Computed values

hexagonal GeSe / r2SCAN+SOC (remark: The undoped crystal's own electrons and holes change the coefficient by 10 μV/K or more up to 10¹⁹ per cm³ at 300 K, up to 10²⁰ at 600 K and up to 10²⁰ at 900 K, and the second set's often at heavier doping and lower temperature too. Those values, of which some even have their sign reversed, hang on the gap, and on giving electrons and holes the same relaxation time. r2SCAN usually makes a gap too narrow. HSE06 gives these bands a gap of 0.21 eV) / thermoelectric power of the undoped crystal at 600 K with density-of-states scattering 57 μV K⁻¹ / thermoelectric power of the undoped crystal at 900 K with density-of-states scattering 63 μV K⁻¹
rock-salt TbN / HSE06 / thermoelectric power of the undoped crystal at 600 K with density-of-states scattering -528 μV K⁻¹ / thermoelectric power of the undoped crystal at 900 K with density-of-states scattering -380 μV K⁻¹
ScAgSeS (R3m) / HSE06+SOC / thermoelectric power of the undoped crystal at 900 K with density-of-states scattering 816 μV K⁻¹
zinc-blende InN / HSE06+SOC / thermoelectric power of the undoped crystal at 300 K with density-of-states scattering -698 μV K⁻¹ / thermoelectric power of the undoped crystal at 600 K with density-of-states scattering -302 μV K⁻¹ / thermoelectric power of the undoped crystal at 900 K with density-of-states scattering -181 μV K⁻¹
SnCa3H2 (Cmcm) / HSE06+SOC / thermoelectric power of the undoped crystal at 300 K with density-of-states scattering -615 μV K⁻¹ / thermoelectric power of the undoped crystal at 600 K with density-of-states scattering -404 μV K⁻¹ / thermoelectric power of the undoped crystal at 900 K with density-of-states scattering -312 μV K⁻¹
In3AsS3 (Cm) / r2SCAN+SOC (remark: The undoped crystal's own electrons and holes change the coefficient by 10 μV/K or more up to 10¹⁹ per cm³ at 900 K, and the second set's often at heavier doping and lower temperature too. Those values hang on the gap, and on giving electrons and holes the same relaxation time. r2SCAN usually makes a gap too narrow. HSE06 gives these bands a gap of 1.25 eV) / thermoelectric power of the undoped crystal at 600 K with density-of-states scattering -621 μV K⁻¹ / thermoelectric power of the undoped crystal at 900 K with density-of-states scattering -409 μV K⁻¹
CdAlBiTe (R3m) / HSE06+SOC / thermoelectric power of the undoped crystal at 300 K with density-of-states scattering -174 μV K⁻¹ / thermoelectric power of the undoped crystal at 600 K with density-of-states scattering -94 μV K⁻¹ / thermoelectric power of the undoped crystal at 900 K with density-of-states scattering -67 μV K⁻¹
SnHgAg2TeS3 (Cm) / r2SCAN+SOC (remark: The undoped crystal's own electrons and holes change the coefficient by 10 μV/K or more up to 10¹⁹ per cm³ at 300 K, up to 10²⁰ at 600 K and up to 10²⁰ at 900 K, and the second set's often at heavier doping and lower temperature too. Those values, of which some even have their sign reversed, hang on the gap, and on giving electrons and holes the same relaxation time. r2SCAN usually makes a gap too narrow. HSE06 gives these bands a gap of 0.66 eV) / thermoelectric power of the undoped crystal at 300 K with density-of-states scattering -192 μV K⁻¹ / thermoelectric power of the undoped crystal at 600 K with density-of-states scattering -95 μV K⁻¹ / thermoelectric power of the undoped crystal at 900 K with density-of-states scattering -71 μV K⁻¹
LaNb7O12 (P21/c) / r2SCAN+SOC (remark: The undoped crystal's own electrons and holes change the coefficient by 10 μV/K or more up to 10¹⁹ per cm³ at 600 K and up to 10²⁰ at 900 K, and the second set's often at heavier doping and lower temperature too. Those values hang on the gap, and on giving electrons and holes the same relaxation time. r2SCAN usually makes a gap too narrow. In the DFT code and without spin-orbit coupling, HSE06 gives these bands a gap of 1.21 eV) / thermoelectric power of the undoped crystal at 300 K with density-of-states scattering 385 μV K⁻¹ / thermoelectric power of the undoped crystal at 600 K with density-of-states scattering 137 μV K⁻¹ / thermoelectric power of the undoped crystal at 900 K with density-of-states scattering 69 μV K⁻¹
SrBiO3 (R-3c) / r2SCAN+SOC (remark: The undoped crystal's own electrons and holes change the coefficient by 10 μV/K or more up to 10²¹ per cm³ at 300 K, up to 10²¹ at 600 K and up to 10²¹ at 900 K, and the second set's often at heavier doping and lower temperature too. Those values hang on the overlap, and on giving electrons and holes the same relaxation time. r2SCAN can close a real gap. HSE06 gives these bands no gap) / thermoelectric power of the undoped crystal at 300 K with density-of-states scattering 3 μV K⁻¹ / thermoelectric power of the undoped crystal at 600 K with density-of-states scattering 2 μV K⁻¹ / thermoelectric power of the undoped crystal at 900 K with density-of-states scattering 2 μV K⁻¹
Sr3GaP3 (Cmce) / HSE06+SOC / thermoelectric power of the undoped crystal at 900 K with density-of-states scattering -653 μV K⁻¹
RbAuBr3 (C2/m) / r2SCAN+SOC (remark: The undoped crystal's own electrons and holes change the coefficient by 10 μV/K or more up to 10¹⁹ per cm³ at 600 K and up to 10²⁰ at 900 K, and the second set's often at heavier doping and lower temperature too. Those values, of which some even have their sign reversed, hang on the gap, and on giving electrons and holes the same relaxation time. r2SCAN usually makes a gap too narrow. HSE06 gives these bands a gap of 0.76 eV) / thermoelectric power of the undoped crystal at 300 K with density-of-states scattering -232 μV K⁻¹ / thermoelectric power of the undoped crystal at 600 K with density-of-states scattering -250 μV K⁻¹ / thermoelectric power of the undoped crystal at 900 K with density-of-states scattering -205 μV K⁻¹
W2Se3S (P-6m2) / r2SCAN+SOC (remark: The undoped crystal's own electrons and holes change the coefficient by 10 μV/K or more up to 10¹⁸ per cm³ at 600 K and up to 10¹⁹ at 900 K, and the second set's often at heavier doping and lower temperature too. Those values, of which some even have their sign reversed, hang on the gap, and on giving electrons and holes the same relaxation time. r2SCAN usually makes a gap too narrow. HSE06 gives these bands a gap of 0.77 eV) / thermoelectric power of the undoped crystal at 300 K with density-of-states scattering -613 μV K⁻¹ / thermoelectric power of the undoped crystal at 600 K with density-of-states scattering -392 μV K⁻¹ / thermoelectric power of the undoped crystal at 900 K with density-of-states scattering -290 μV K⁻¹
Bi2Sn2Te5 (P-3m1) / r2SCAN+SOC (remark: The undoped crystal's own electrons and holes change the coefficient by 10 μV/K or more up to 10¹⁹ per cm³ at 300 K, up to 10²⁰ at 600 K and up to 10²⁰ at 900 K, and the second set's often at heavier doping and lower temperature too. Those values hang on the overlap, and on giving electrons and holes the same relaxation time. r2SCAN can close a real gap. HSE06 gives these bands no gap) / thermoelectric power of the undoped crystal at 300 K with density-of-states scattering -12 μV K⁻¹ / thermoelectric power of the undoped crystal at 600 K with density-of-states scattering -50 μV K⁻¹ / thermoelectric power of the undoped crystal at 900 K with density-of-states scattering -41 μV K⁻¹
SeS (C2) / r2SCAN+SOC / thermoelectric power of the undoped crystal at 900 K with density-of-states scattering -237 μV K⁻¹
AuAgTe (C2/m) / HSE06+SOC / thermoelectric power of the undoped crystal at 300 K with density-of-states scattering -7 μV K⁻¹ / thermoelectric power of the undoped crystal at 600 K with density-of-states scattering -18 μV K⁻¹ / thermoelectric power of the undoped crystal at 900 K with density-of-states scattering -31 μV K⁻¹
Pb2CdUO6 (P21/c) / r2SCAN+SOC / thermoelectric power of the undoped crystal at 900 K with density-of-states scattering 936 μV K⁻¹
CrAg3O4Cl (P4/nmm) / r2SCAN+SOC (remark: The undoped crystal's own electrons and holes change the coefficient by 10 μV/K or more up to 10¹⁸ per cm³ at 900 K, and the second set's often at heavier doping and lower temperature too. Those values hang on the gap, and on giving electrons and holes the same relaxation time. r2SCAN usually makes a gap too narrow. HSE06 gives these bands a gap of 2.25 eV) / thermoelectric power of the undoped crystal at 900 K with density-of-states scattering 216 μV K⁻¹
Cu2HgSiTe3S (Cm) / HSE06+SOC / thermoelectric power of the undoped crystal at 600 K with density-of-states scattering -457 μV K⁻¹ / thermoelectric power of the undoped crystal at 900 K with density-of-states scattering -349 μV K⁻¹
Ba2NF (R-3m) / r2SCAN+SOC (remark: The undoped crystal's own electrons and holes change the coefficient by 10 μV/K or more up to 10¹⁹ per cm³ at 900 K, and the second set's often at heavier doping and lower temperature too. Those values, of which some even have their sign reversed, hang on the gap, and on giving electrons and holes the same relaxation time. r2SCAN usually makes a gap too narrow. HSE06 gives these bands a gap of 1.89 eV) / thermoelectric power of the undoped crystal at 900 K with density-of-states scattering -681 μV K⁻¹
SiAs2Te4 (R-3m) / r2SCAN+SOC (remark: The undoped crystal's own electrons and holes change the coefficient by 10 μV/K or more up to 10²⁰ per cm³ at 300 K, up to 10²⁰ at 600 K and up to 10²¹ at 900 K, and the second set's often at heavier doping and lower temperature too. Those values, of which some even have their sign reversed, hang on the overlap, and on giving electrons and holes the same relaxation time. r2SCAN can close a real gap. HSE06 gives these bands a gap of 0.02 eV) / thermoelectric power of the undoped crystal at 900 K with density-of-states scattering -7 μV K⁻¹
SnIn2Te4 (I-4) / r2SCAN+SOC (remark: The undoped crystal's own electrons and holes change the coefficient by 10 μV/K or more up to 10¹⁹ per cm³ at 600 K and up to 10¹⁹ at 900 K, and the second set's often at heavier doping and lower temperature too. Those values, of which some even have their sign reversed, hang on the gap, and on giving electrons and holes the same relaxation time. r2SCAN usually makes a gap too narrow. HSE06 gives these bands a gap of 0.66 eV) / thermoelectric power of the undoped crystal at 300 K with density-of-states scattering -696 μV K⁻¹ / thermoelectric power of the undoped crystal at 600 K with density-of-states scattering -366 μV K⁻¹ / thermoelectric power of the undoped crystal at 900 K with density-of-states scattering -249 μV K⁻¹
Ta3SBr7 (Cm) / HSE06+SOC / thermoelectric power of the undoped crystal at 900 K with density-of-states scattering -750 μV K⁻¹
MoGa2O6 (P42/mnm) / r2SCAN+SOC (remark: The undoped crystal's own electrons and holes change the coefficient by 10 μV/K or more up to 10¹⁸ per cm³ at 900 K, and the second set's often at heavier doping and lower temperature too. Those values hang on the gap, and on giving electrons and holes the same relaxation time. r2SCAN usually makes a gap too narrow. HSE06 gives these bands a gap of 2.00 eV) / thermoelectric power of the undoped crystal at 600 K with density-of-states scattering -698 μV K⁻¹ / thermoelectric power of the undoped crystal at 900 K with density-of-states scattering -484 μV K⁻¹
Bi2Te3 (C2/m) / HSE06+SOC / thermoelectric power of the undoped crystal at 300 K with density-of-states scattering -145 μV K⁻¹ / thermoelectric power of the undoped crystal at 600 K with density-of-states scattering -128 μV K⁻¹ / thermoelectric power of the undoped crystal at 900 K with density-of-states scattering -106 μV K⁻¹
Cu2GeO3 (Cc) / r2SCAN+SOC (remark: The undoped crystal's own electrons and holes change the coefficient by 10 μV/K or more up to 10¹⁸ per cm³ at 300 K, up to 10²⁰ at 600 K and up to 10²¹ at 900 K, and the second set's often at heavier doping and lower temperature too. Those values, of which some even have their sign reversed, hang on the gap, and on giving electrons and holes the same relaxation time. r2SCAN usually makes a gap too narrow. HSE06 gives these bands a gap of 1.53 eV) / thermoelectric power of the undoped crystal at 300 K with density-of-states scattering -542 μV K⁻¹ / thermoelectric power of the undoped crystal at 600 K with density-of-states scattering -290 μV K⁻¹ / thermoelectric power of the undoped crystal at 900 K with density-of-states scattering -208 μV K⁻¹
Cd4TeSe3 (P-43m) / r2SCAN+SOC (remark: The undoped crystal's own electrons and holes change the coefficient by 10 μV/K or more up to 10¹⁸ per cm³ at 900 K, and the second set's often at heavier doping and lower temperature too. Those values hang on the gap, and on giving electrons and holes the same relaxation time. r2SCAN usually makes a gap too narrow. HSE06 gives these bands a gap of 1.21 eV) / thermoelectric power of the undoped crystal at 600 K with density-of-states scattering -670 μV K⁻¹ / thermoelectric power of the undoped crystal at 900 K with density-of-states scattering -440 μV K⁻¹
BiSm (Fm-3m) / HSE06 / thermoelectric power of the undoped crystal at 300 K with density-of-states scattering 0 μV K⁻¹ / thermoelectric power of the undoped crystal at 600 K with density-of-states scattering 0 μV K⁻¹ / thermoelectric power of the undoped crystal at 900 K with density-of-states scattering 0 μV K⁻¹
CoSb2 (Pnnm) / HSE06+SOC / thermoelectric power of the undoped crystal at 300 K with density-of-states scattering -15 μV K⁻¹ / thermoelectric power of the undoped crystal at 600 K with density-of-states scattering -23 μV K⁻¹ / thermoelectric power of the undoped crystal at 900 K with density-of-states scattering -26 μV K⁻¹
Pd5InP (P4/mmm) / r2SCAN+SOC (remark: The undoped crystal's own electrons and holes change the coefficient by 10 μV/K or more up to 10²¹ per cm³ at 300 K, up to 10²¹ at 600 K and up to 10²¹ at 900 K, and the second set's often at heavier doping and lower temperature too. Those values, of which some even have their sign reversed, hang on the overlap, and on giving electrons and holes the same relaxation time. r2SCAN can close a real gap) / thermoelectric power of the undoped crystal at 300 K with density-of-states scattering 4 μV K⁻¹ / thermoelectric power of the undoped crystal at 600 K with density-of-states scattering 9 μV K⁻¹ / thermoelectric power of the undoped crystal at 900 K with density-of-states scattering 11 μV K⁻¹
VBa4N4 (P-1) / r2SCAN+SOC (remark: The undoped crystal's own electrons and holes change the coefficient by 10 μV/K or more up to 10¹⁹ per cm³ at 300 K, up to 10²⁰ at 600 K and up to 10²⁰ at 900 K, and the second set's often at heavier doping and lower temperature too. Those values, of which some even have their sign reversed, hang on the gap, and on giving electrons and holes the same relaxation time. r2SCAN usually makes a gap too narrow. HSE06 gives these bands a gap of 0.36 eV) / thermoelectric power of the undoped crystal at 300 K with density-of-states scattering -129 μV K⁻¹ / thermoelectric power of the undoped crystal at 600 K with density-of-states scattering -18 μV K⁻¹ / thermoelectric power of the undoped crystal at 900 K with density-of-states scattering 16 μV K⁻¹
rhombohedral GeSb2Te4 / r2SCAN+SOC (remark: The undoped crystal's own electrons and holes change the coefficient by 10 μV/K or more up to 10¹⁸ per cm³ at 300 K, up to 10¹⁹ at 600 K and up to 10²⁰ at 900 K, and the second set's often at heavier doping and lower temperature too. Those values hang on the gap, and on giving electrons and holes the same relaxation time. r2SCAN usually makes a gap too narrow. HSE06 gives these bands a gap of 0.21 eV) / thermoelectric power of the undoped crystal at 600 K with density-of-states scattering 27 μV K⁻¹ / thermoelectric power of the undoped crystal at 900 K with density-of-states scattering 16 μV K⁻¹